Simulation summary

Task: estimate the r²SCAN result for Mg₄VPd₁₅ (P4/mmm).
Answer: bulk modulus B_0 150 GPa

Task: estimate the r²SCAN+rVV10 result for NaSb (P2₁/c).
Answer: bulk modulus B_0 24 GPa